Simulation summary

* hexagonal Hf9S in P-6m2, hexagonal: r2SCAN+rVV10 volume of the unit cell (10 atoms) 213.0 Å³
* rhombohedral nickel oxide in R-3m, rhombohedral: PET-OMat-S (machine-learned potential) volume of the unit cell (hexagonal axes) 56.57 Å³, number of atoms in the cell 6, volume per atom 9.429 Å³
* ZnZrO3 in C2/m: rigid-ion Morse (force field) volume of the unit cell 266.6 Å³, number of formula units Z 4, volume per atom 13.33 Å³
* monoclinic InScAlN3 in P21, monoclinic: DFT-PBE volume of the unit cell 163.6 Å³, number of formula units Z 2
* Nb in Im-3m: DFT-PBEsol volume of the unit cell (2 atoms) 34.97 Å³
* monoclinic Ac2Lu2Te3S3 in Cm, monoclinic: r2SCAN+D3(BJ)-ATM volume of the unit cell (20 atoms) 584.6 Å³
* V2O5 in P42/mbc: DFT-HSE06 volume of the unit cell (Z = 8) 938.6 Å³
* m-hafnium oxide: DFT-r2SCAN volume of the unit cell 138.4 Å³, number of formula units Z 4
* rhombohedral KPbBiTeO6 in R3, rhombohedral: DFT-r2SCAN volume of the unit cell (hexagonal axes) 486.0 Å³, number of atoms in the cell 30, volume per atom 16.20 Å³
* W2ReB2C in Cmmm: BEEF-vdW volume of the unit cell (12 atoms) 126.1 Å³
* B1 lanthanum monoselenide: DFT-r2SCAN volume of the unit cell (8 atoms) 227.7 Å³, volume per atom 28.46 Å³
* tetragonal NaCa2AsO in P4/mmm, tetragonal: DFT-HSE06 volume of the unit cell 97.58 Å³, number of atoms in the cell 5
* orthorhombic Rh5Ge3 in Pbam, orthorhombic: SevenNet-0 (machine-learned potential) volume of the unit cell (16 atoms) 232.3 Å³
* trigonal Mg4O3F2 in P-3m1, trigonal: vdW-DF3-opt2 volume of the unit cell (9 atoms) 91.98 Å³, volume per atom 10.22 Å³
* trigonal In2Ga6Se5S3 in P3m1, trigonal: SevenNet-0+D3(BJ) (machine-learned potential) volume of the unit cell 397.4 Å³, number of formula units Z 1
* hexagonal PbBe3Al2O7 in P63mc, hexagonal: DFT-r2SCAN volume of the unit cell 234.8 Å³, number of atoms in the cell 26